Simulation summary

At the r2SCAN+rVV10 level, (HfO2)0.907(Lu2O3)0.093 glass (remark: a learned potential made the glass) shows an electronic dielectric constant of 4.29 and an ε_static of 18.4.